GGA-PBE gives rhombohedral La<sub>3</sub>Ni<sub>4</sub> (R-3m, no. 166) a magnetic moment per formula unit of 0.00 μB.

r²SCAN gives cubic Rh<sub>2</sub>BeGe (Fm-3m, no. 225) a magnetic moment per formula unit of 0.00 μB.

r²SCAN gives orthorhombic Hf<sub>2</sub>IrPtSnBi (Pmm2, no. 25) a magnetic moment per formula unit of 0.00 μB.

vdW-DF3-opt2 gives Ra3Sn2Te2 (R-3m) a magnetic moment per formula unit of 0.00 μB.

r²SCAN gives CuZnAlSe3 (C2221) a magnetic moment per formula unit of 0.00 μB.

r²SCAN predicts that C15 LaRu2 (Fd-3m) (remark: the magnetic order is undecided) has a magnetic moment per formula unit of 0.00 μB.

GGA-PBE predicts that Fe2Co4InSb (R-3m) (remark: another spin order may be lower) has a magnetic moment per formula unit of 11.34 μB.

r2SCAN+rVV10 gives cubic Ti<sub>6</sub>AuZn (Pm-3, no. 200) a magnetic moment per formula unit of 0.00 μB.

r2SCAN+U gives Sr3LaCrTc3O12 (P1) a magnetic moment per formula unit of 0.00 μB.

r²SCAN gives hexagonal Sc<sub>4</sub>SiON<sub>2</sub> (P6<sub>3</sub>/mmc, no. 194) a magnetic moment per formula unit of 0.00 μB.

r²SCAN predicts that tetragonal Na<sub>13</sub>C<sub>4</sub>F<sub>12</sub> (P4/mmm, no. 123) has a magnetic moment per formula unit of 0.00 μB.

r2SCAN+rVV10 predicts that monoclinic thulium pentaphosphide (P2<sub>1</sub>/m, no. 11) (remark: 4f moments left out) has a magnetic moment per formula unit of 0.00 μB.

GGA-PBE predicts that ScNi3Zn2 (P6/mmm) has a magnetic moment per formula unit of 0.00 μB.

LDA predicts that tetragonal MgMnSe<sub>2</sub> (P-4m2, no. 115) (remark: other calculations of this phase find no net moment) has a magnetic moment per formula unit of 5.0 μB.

r²SCAN predicts that orthorhombic Pd<sub>5</sub>CuBi<sub>2</sub> (Pmma, no. 51) has a magnetic moment per formula unit of 0.00 μB.

r2SCAN+U predicts that monoclinic NaNdFeWO<sub>6</sub> (P2<sub>1</sub>, no. 4) (remark: 4f moments left out) has a magnetic moment per formula unit of 0.00 μB.